compound	space group	case	functional	remark	net magnetic moment μ [μ_B/atom]
Fe$_{3}$CoAl$_{4}$	P4/mmm	at a pressure of 8 GPa	WC	-	0.22
Cd3Sn	I4/mmm	-	r²SCAN+rVV10	-	0.00
LaC$_{2}$ (lanthanum dicarbide)	Immm	-	rev-vdW-DF2	-	0.00
TiVWAl	F$\bar{4}$3m	-	DFT-r2SCAN	-	0.03
Rb$_{2}$CuCl$_{4}$ (rubidium tetrachlorocuprate)	Cmce	-	DFT-PBE	in its own antiferromagnetic order	0.00
Pd4Hg3Cd	I4/mmm	-	DFT-r2SCAN	-	0.00
Cu$_{2}$NiWS$_{5}$	P$\bar{4}$2$_{1}$m	-	r²SCAN+rVV10	-	0.00
LaY$_{3}$Co$_{8}$	R3m	-	DFT-r2SCAN	-	0.67
Na4Bi3VSe8	R-3m	-	r²SCAN+rVV10	-	0.12
Gd24Ga7SbO48	Cm	-	DFT-r2SCAN	the magnetic order is undecided	0.00
La$_{6}$MnBr$_{10}$	P$\bar{1}$	-	r²SCAN+rVV10	-	0.00
MoB$_{2}$S$_{4}$	P3m1	-	r²SCAN+rVV10	-	0.00